Calculated properties

We ran mBEEF on GeSc2Se2Te2 (R-3m) and found that its electronic DOS in a window of about ±0.2 eV centered on the Fermi energy is 0.703 states/eV per atom.
We ran PBEsol on Sr7LaHf2V6O24 (R-3m) and found that its computed bandgap is 0.00 eV.
We ran r2SCAN on NiGaCr4S8 (F-43m) (at 300 K) and found that its ω at 50% κ_ph accumulation is 64 cm-1 and its ω at 90% κ_ph accumulation is 153 cm-1.
We ran r2SCAN on Ti3TaIn2 (P-3m1) and found that its partial DOS of Ti 3d states at E_F per eV and Ti atom is 1.04, its partial DOS of Ta 5d states at E_F per eV and Ta atom is 0.67, its partial DOS of In 5s states at E_F per eV and In atom is 0.006 and its partial DOS of In 5p states at E_F per eV and In atom is 0.12.